Calculated properties

compound; space group; case; theory; remark; result
monoclinic Rb6AuI3Br2; C2/m; -; r2SCAN+rVV10; -; "field gradient Vzz (Br) -1.29 ×10²¹ V/m²; field gradient's asymmetry (Br) 0.05; quadrupole coupling size (Br) 9.62 MHz; highest NQR line (Br) 4.81 MHz"
Ni4Ir; I4/m; -; r2SCAN meta-GGA; -; "rms displacement at 298 K (Ni, c) 0.065 Å; rms displacement at 298 K (Ni, perpendicular to c) 0.066 Å; rms displacement at 298 K (Ir, c) 0.058 Å; rms displacement at 298 K (Ir, perpendicular to c) 0.057 Å"
NiGeAs4; P21/c; -; r2SCAN meta-GGA; -; "interband ε2 (3 eV) 22; interband ε2 (5 eV) 8.1"
orthorhombic ZrSi2; Cmcm; -3% uniaxial strain along [100]; HSE06 hybrid DFT; -; lowest optical phonon at the zone centre (negative if imaginary) 155.8 cm⁻¹
orthorhombic KGaSb4; Pnma; -; r2SCAN+rVV10; -; bulk modulus 26 GPa
tetragonal Fe4Ni15Rh; P4/mmm; -; r2SCAN meta-GGA; -; bulk modulus 213 GPa
Ag2PtCu4Al3; P3m1; -; EAM (force field); -; lowest optical phonon at the zone centre (negative if imaginary) 22.68 cm⁻¹
Pd2Cu13; P-1; -; PET-OMat-S (machine-learned potential); -; bulk modulus 146 GPa
CuAu-ordered Ga2AsP; -; Si incorporated on the Ga sublattice (Si_Ga), in the growth that favours it most; r2SCAN with HSE06 band edges; -; "formation energy with Fermi level at valence band top (charge +1) -0.53 eV; formation energy with Fermi level at valence band top (charge 0) 1.33 eV; formation energy with Fermi level at valence band top (charge -1) 3.40 eV"
Fe2CoAlC; P4/mmm; -; r2SCAN meta-GGA; -; "interband ε2 (3 eV) 11; interband ε2 (5 eV) 10"
monoclinic Sn2SSeTe2; Pm; -; r2SCAN+D3(BJ); -; density of states within about 0.2 eV of the Fermi level 0.191 states/eV per atom
Sr2MgPd4Al3; P-4m2; -; r2SCAN meta-GGA; -; "elastic constant (C11) 117 GPa; elastic constant (C12) 50.0 GPa; elastic constant (C13) 67.8 GPa; elastic constant (C33) 103 GPa; elastic constant (C44) 29.1 GPa; elastic constant (C66) 16.8 GPa"
cubic MgZrPdCu; F-43m; -; r2SCAN meta-GGA; -; "states at the Fermi level per eV per atom of its element (Zr 4d) 1.66; states at the Fermi level per eV per atom of its element (Pd 4d) 0.24; states at the Fermi level per eV per atom of its element (Cu 3d) 0.19"
monoclinic La(SO4)Br; C2/m; -; r2SCAN meta-GGA; -; "nearest neighbours (S–O) 1.45 Å; nearest neighbours (La–O) 2.46 Å; nearest neighbours (La–Br) 2.96 Å"
tetragonal Y4Rh3In; P4/mmm; -; r2SCAN meta-GGA; -; "unscreened plasma energy of free electrons 5.16 eV; least unscreened plasma energy over polarisations 5.05 eV; lowest plasmon 11.35 eV; plasmonic quality −ε1/ε2 at 633 nm 0.18; sunlight absorbed by an opaque piece 42 %; daylight through a 10 nm film 44 %"
tetragonal Rh5Zn2Sn; I4/mmm; -; r2SCAN meta-GGA; metallic, and in good metals electrons carry most of the heat; "bulk over shear modulus 2.55; longitudinal sound speed 5.33 km/s; transverse sound speed 2.70 km/s; mean sound speed 3.03 km/s; Debye temperature 373 K; minimum lattice thermal conductivity 1.0 W/(m K)"
cubic Fr2RbPbF6; Fm-3m; -; r2SCAN meta-GGA; -; "mean Bader basin volume (Fr) 43.0 Å³; mean Bader basin volume (Rb) 24.0 Å³; mean Bader basin volume (Pb) 16.6 Å³; mean Bader basin volume (F) 18.1 Å³"
CdZn3Se3Te; Imm2; -; PET-OMAD-S (machine-learned potential); -; volume 25.1 Å³/atom
triclinic RbCoFe2Br8; P1; -; r2SCAN+U+rVV10; -; "electrons per atom (filled shells, Br 4p) 5.5; band centre from the valence band top (filled shells, Br 4p) -2.30 eV"
trigonal SrSn2Se3; P-3m1; neutral interstitial Sr (Sr_i), 24-atom cell; r2SCAN meta-GGA; -; "calculated widest gap near the Fermi level 0.747 eV; calculated gap between filled and empty levels 0.747 eV"
orthorhombic Ga2Al2As2O9; Pbam; -; r2SCAN meta-GGA; -; "rms displacement at 298 K (As, a) 0.065 Å; rms displacement at 298 K (As, b) 0.064 Å; rms displacement at 298 K (As, c) 0.067 Å; rms displacement at 298 K (O, a) 0.087 Å; rms displacement at 298 K (O, b) 0.085 Å; rms displacement at 298 K (O, c) 0.089 Å"
cubic Ag4ZnCdO8; F-43m; -; SevenNet-l3i5 (machine-learned potential); -; volume 13.7 Å³/atom
Ag3In(PO4)2; C2/m; -; HSE06 hybrid DFT; -; "electronic permittivity 3.38; refractive index 1.84; birefringence 0.033; reflectance below the gap 0.087; electronic polarisability 18.7 Å³ per formula unit"
monoclinic Hf2TaWS4Se4; C2/m; -; HSE06+D3(BJ); -; energy of formation -1.15 eV/atom
tetragonal Co5GaAl4; P4/mmm; (101) facet, 11.1 Å film; DFT (PBEsol); -; surface energy 2.93 J/m2
orthorhombic Nb3VAu2; Amm2; -; DFT (PBEsol); -; "longitudinal speed of sound in a polycrystal 4.755 km/s; transverse speed of sound in a polycrystal 2.235 km/s; elastic Debye temperature 294.5 K"
monoclinic NaAgCO3; C2/c; -; r2SCAN meta-GGA; -; "field gradient Vzz (Na) 1.18 ×10²¹ V/m²; field gradient's asymmetry (Na) 0.77; quadrupole coupling size (Na) 2.98 MHz; highest NQR line (Na) 1.63 MHz; field gradient Vzz (C) 2.81 ×10²¹ V/m²; field gradient's asymmetry (C) 0.28"
LaCuO3; P4/mbm; -; r2SCAN meta-GGA; -; "electron mass (in the ab plane) 1.0 m_e; electron mass (along c) 0.68 m_e"
orthorhombic ScBr2Cl; Immm; -; r2SCAN+rVV10; -; calculated band gap 2.73 eV
rhombohedral NaLi2NpCl6; R3; -; r2SCAN meta-GGA; -; "calculated least direct gap 1.96 eV; calculated band gap with spin-orbit coupling 1.89 eV"
cubic Mn2HfAl; Fm-3m; -; r2SCAN with spin–orbit coupling; -; "orbital moments (spins along a, Mn) -0.021 μB; orbital moments (spins along a, Hf) -0.033 μB"
Ni3Sn4; C2/m; dilute Zr solute; r2SCAN meta-GGA; it replaces Sn; "heat of solution at saturation 1.18 eV; change of volume 0.3 Å³ per solute atom"